First-principles data

[HSE] MnSnS4 (P2/m): electronic contribution to the dielectric constant = 10.5, refractive index = 3.24, birefringence Δn = 1.292, sub-gap reflectivity R = 0.279, electronic dipole polarizability = 22.5 Å³ per formula unit
[HSE] Ge2N3H (Cmc21): calculated smallest valence-to-conduction band separation at the same k-point = 4.75 eV, calculated band gap with SOC = 4.55 eV